With r²SCAN, we obtain for Hf2N2S (Immm) a vibrational free energy at 50 K of 61 meV atom⁻¹, a vibrational free energy at 100 K of 59 meV atom⁻¹, a vibrational free energy at 200 K of 46 meV atom⁻¹, a vibrational free energy at 298 K of 27 meV atom⁻¹, a vibrational free energy at 600 K of -72 meV atom⁻¹ and a vibrational free energy at 1000 K of -257 meV atom⁻¹.